[DFT (r2SCAN)] TaNi7As2 (I4/mmm): net μ_spin (SOC) = 0.75 μB per formula unit
[DFT (r2SCAN)] Ti10Sn3Bi3 (P-62m): net μ_spin (SOC) = 2.71 μB per formula unit
[DFT (r2SCAN)] V4SnGeC2 (P-6m2): net μ_spin (SOC) = 0.49 μB per formula unit
[DFT (r2SCAN)] Ni14CuSn (Amm2): net μ_spin (SOC) = 8.82 μB per formula unit
[DFT (r2SCAN)] Rb2PaIr3O12 (R-3m): net μ_spin (SOC) = 0.31 μB per formula unit
[DFT (r2SCAN)] Ca8InSn2 (C2/m): net μ_spin (SOC) = 1.65 μB per formula unit
[DFT (r2SCAN)] Zr12Co5Bi (Immm): net μ_spin (SOC) = 3.92 μB per formula unit
[DFT (r2SCAN)] Ba4Au (I41/amd): net μ_spin (SOC) = 0.39 μB per formula unit